Ag3Sc3ZrS8 (space group R-3m), p-type conduction | r2SCAN + spin-orbit coupling | Seebeck coefficient at 300 K and a carrier concentration of 1e+18 cm⁻³ 651 μV/K | Seebeck coefficient at 300 K and a carrier concentration of 1e+19 cm⁻³ 453 μV/K | Seebeck coefficient at 300 K and a carrier concentration of 1e+20 cm⁻³ 254 μV/K | Seebeck coefficient at 300 K and a carrier concentration of 1e+21 cm⁻³ 70 μV/K
Ag2ZrTe3 (space group C2/m), p-type conduction | r2SCAN + spin-orbit coupling (remark: The undoped crystal's own electrons and holes change the coefficient by 10 μV/K or more up to 10¹⁹ per cm³ at 600 K and up to 10²⁰ at 900 K, and the second set's often at heavier doping and lower temperature too. Those values hang on the gap, and on giving electrons and holes the same relaxation time. r2SCAN usually makes a gap too narrow) | Seebeck coefficient at 300 K and a carrier concentration of 1e+18 cm⁻³ 490 μV/K | Seebeck coefficient at 300 K and a carrier concentration of 1e+19 cm⁻³ 297 μV/K | Seebeck coefficient at 300 K and a carrier concentration of 1e+20 cm⁻³ 128 μV/K | Seebeck coefficient at 300 K and a carrier concentration of 1e+21 cm⁻³ 52 μV/K